With r2SCAN, we obtain for Ni₃Zn₂As (R3̄m) a Ni 3d projected DOS at the Fermi level (states/eV per Ni atom) of 0.73, a Zn 3d projected DOS at the Fermi level (states/eV per Zn atom) of 0.007, an As 4s projected DOS at the Fermi level (states/eV per As atom) of 0.052 and an As 4p projected DOS at the Fermi level (states/eV per As atom) of 0.39.
Calculations on YRhIn₄Ga (P4/mmm) with r2SCAN yield an Y 4d projected DOS at the Fermi level (states/eV per Y atom) of 0.43, a Rh 4d projected DOS at the Fermi level (states/eV per Rh atom) of 0.35, an In 5s projected DOS at the Fermi level (states/eV per In atom) of 0.056, an In 5p projected DOS at the Fermi level (states/eV per In atom) of 0.21, a Ga 4s projected DOS at the Fermi level (states/eV per Ga atom) of 0.057 and a Ga 4p projected DOS at the Fermi level (states/eV per Ga atom) of 0.25.